Crystal  Method  Remark  Ideal work of separation [J/m^2]
film of orthorhombic Fe$_3$Al$_2$Si$_4$ (010) on rhombohedral Bi$_2$Se$_3$ (0001)  r²SCAN+rVV10  this method failed a lab check: work of separation  1.47